Q: What does r2SCAN meta-GGA give for monoclinic Cs6InAs3 (P21/m)?
A: The r2SCAN gap without the coupling is 1.20 eV.

Q: What does r2SCAN meta-GGA give for RhPd2AuIn4 (R-3m)?
A: The calculated band gap with spin-orbit coupling is 0.00 eV.